DFT results

Pt2NiGa (P4/mmm)
functional: GGA-PBEsol
volume per atom: 14 Å³ per atom

Ca4RhIn (P21/m), no spin
functional: r²SCAN
E_form: -0.3 eV per atom